Simulation summary

Calculations on the thorium ruthenium boride ThRu₂B₂ in Fddd with r²SCAN yield a Fermi-level DOS projected onto Th 6d orbitals (per eV per Th atom) of 0.38, a Fermi-level DOS projected onto Th 5f orbitals (per eV per Th atom) of 0.13, a Fermi-level DOS projected onto Ru 4d orbitals (per eV per Ru atom) of 0.29 and a Fermi-level DOS projected onto B 2p orbitals (per eV per B atom) of 0.10.

Calculations on Cu3CoCl2F6 in C2/m with r2SCAN+U yield a 2p-projected electron count per F site in the occupied bands of 5.7 and a normalized first moment of the occupied F 2p projected density of states about the VBM of -3.66 eV.

Calculations on the Sr-Pd-Ag-In compound Sr₂PdAg₃In₄ in P-4m2 with r²SCAN yield an ε2 at 0.5 eV excluding the intraband (Drude) term of 71, an ε2 at 0.75 eV excluding the intraband (Drude) term of 48, an ε2 at 1 eV excluding the intraband (Drude) term of 33, an ε2 at 1.25 eV excluding the intraband (Drude) term of 28, an ε2 at 1.5 eV excluding the intraband (Drude) term of 22 and an ε2 at 2 eV excluding the intraband (Drude) term of 9.3.

Calculations on holes in YbCdSn in P-62m with r2SCAN with spin–orbit coupling (remark: The undoped crystal's own electrons and holes change the coefficient by 10 μV/K or more up to 10²¹ per cm³ at 300 K, up to 10²¹ at 600 K and up to 10²¹ at 900 K, and the second set's often at heavier doping and lower temperature too. Those values, of which some even have their sign reversed, hang on the overlap, and on giving electrons and holes the same relaxation time. r2SCAN can close a real gap) yield a 300 K Seebeck coefficient when doped to 1e+18 carriers per cubic centimeter of -144 uV/K, a 300 K Seebeck coefficient when doped to 1e+19 carriers per cubic centimeter of -143 uV/K, a 300 K Seebeck coefficient when doped to 1e+20 carriers per cubic centimeter of -142 uV/K and a 300 K Seebeck coefficient when doped to 1e+21 carriers per cubic centimeter of -67 uV/K.